Simulation summary

With PET-MAD-S 1.6 (machine-learned potential), we obtain for AuCl6GaRb2 in Fm-3m a volume of the unit cell of 1052 Å³ and a number of atoms in the cell of 40.

With GFN1-xTB (tight binding), we obtain for ordered Si0.125Ge0.875 in Amm2 a volume of the unit cell of 384.7 Å³ and a number of atoms in the cell of 16.